Simulation summary

When BaGd2Si3O10 (space group P21/m) is calculated with r2SCAN shifted to the HSE06 gap, the long-wavelength limit of the optical refractive index n_∞ is 1.72, the ε_∞ is 2.96, the 589 nm refractive index is 1.74, the birefringence in the long-wavelength limit is 0.023, the birefringence value (Δn) at λ = 589 nm is 0.024 and the V_d is 65. We ran r2SCAN meta-GGA on Sr2Nd2O5 (space group R-3m, no. 166) (elements: metals) and found that its formation energy E_f of the most favorable swap defect between two different elements is 0.57 eV. We ran r2SCAN meta-GGA on Na(C2H5O2N)(NO3) (space group Cc, no. 9) and found that its α_e is 13.6, its Fröhlich polaron coupling constant for holes is 13.2 and its average LO phonon energy is 35 meV. We ran DFT (PBEsol) on K2CuAuO4 (space group Amm2, no. 38) and found that its Hill-averaged shear modulus G_H is 16.04 GPa, its Young's modulus (Voigt–Reuss–Hill average) is 41.84 GPa, its Hill-averaged Poisson ratio is 0.304, its longitudinal sound velocity v_l (polycrystalline) is 3.542 km s⁻¹ and its polycrystalline shear wave velocity is 1.879 km s⁻¹. When amorphous Zn65Ge23Ga12 oxide is calculated with r2SCAN with HSE06's shift (remark: a learned potential made the glass), the n (λ = 633 nm) is 1.924. We ran r2SCAN meta-GGA on TlCe2CuS4 (space group Cmcm, no. 63) and found that its conduction-band effective mass along a is 0.64 mₑ and its electron m* (∥ b) is 1.3 mₑ. When NaTl2CaCl5 (space group Cmc21, no. 36) is calculated with r2SCAN+rVV10, the energy above the ground-state hull is 38 meV per atom, the E_coh is 3.55 eV/atom, the mass per unit volume is 4.31 g/cm^3 and the E_form (SOC) is -1.886 eV/atom. We ran r2SCAN meta-GGA on Hf6Al6N (space group Fd-3m, no. 227) and found that its Hf RMS displacement per axis at 298 K is 0.060 Å, its Al RMS displacement per axis at 298 K is 0.071 Å and its N RMS displacement per axis at 298 K is 0.070 Å. When BaAg2GeTeSe3 (space group P1, no. 1) is calculated with r2SCAN+rVV10 shifted to the HSE06 gap, the refractive index n at 42° from [100] (λ = 589 nm) is 2.91, the index of refraction at 589 nm along a principal axis tilted 33° from b is 3.17 and the n(589 nm) at 48° from c is 3.27. When A-type Y2O3 (sheared by +3.6% between the [0001] and [11-20] axes) is calculated with DFT (PBEsol), the lowest Γ-point phonon frequency excluding acoustic modes (imaginary reported as negative) is 138.8 cm-1, the mean high-frequency relative permittivity is 4.503 and the isotropically averaged refractive index n(λ → ∞) is 2.122. Experiment gives unstrained Y2O3 (Ia-3) an electronic permittivity of 3.72 (square of refractive index) and a refractive index of 1.92 (average index). When CsRuInH6 (space group P312, no. 149) is calculated with r2SCAN meta-GGA, the modulus of the ruthenium nuclear quadrupole coupling e²Qq/h is 1.19 MHz, the highest nuclear quadrupole resonance frequency of ruthenium is 0.356 MHz, the EFG tensor eigenvalue V_zz for In is 28.6 ×10²¹ V/m², the EFG asymmetry parameter η at the In site is 0.00, the modulus of the indium nuclear quadrupole coupling e²Qq/h is 534 MHz and the highest nuclear quadrupole resonance frequency of indium is 88.9 MHz. When CaMg6NiO8 (space group P4/mmm, no. 123) (T = 300 K) is calculated with r2SCAN+U, the lattice contribution to the thermal conductivity parallel to a is 17 W m⁻¹ K⁻¹, the κ_L along b is 17 W m⁻¹ K⁻¹ and the lattice thermal conductivity along the c axis is 14 W m⁻¹ K⁻¹.